DFT results

According to r2SCAN meta-GGA, Sr7Pd4O15 (Pc) has a mean Bader atomic volume of strontium of 16.8 Å3, a mean Bader atomic volume of palladium of 10.8 Å3 and a mean Bader atomic volume of oxygen of 13.7 Å3.
According to r2SCAN meta-GGA, tetragonal Sc₂Nd₂BaO₇ (#136) has a mean Bader atomic volume of barium of 22.7 Å3, a mean Bader atomic volume of neodymium of 16.9 Å3, a mean Bader atomic volume of scandium of 8.1 Å3 and a mean Bader atomic volume of oxygen of 14.1 Å3.
At the r²SCAN+rVV10 level, triclinic C₁₈H₁₅Cl₂N₃O₂ (#2) shows a mean Bader atomic volume of carbon of 9.7 Å3, a mean Bader atomic volume of hydrogen of 6.2 Å3, a mean Bader atomic volume of oxygen of 16.7 Å3, a mean Bader atomic volume of nitrogen of 11.9 Å3 and a mean Bader atomic volume of chlorine of 30.5 Å3.
According to r2SCAN meta-GGA, hexagonal Cd₆MgLi (#187) has a mean Bader atomic volume of lithium of 3.9 Å3, a mean Bader atomic volume of magnesium of 6.9 Å3 and a mean Bader atomic volume of cadmium of 25.3 Å3.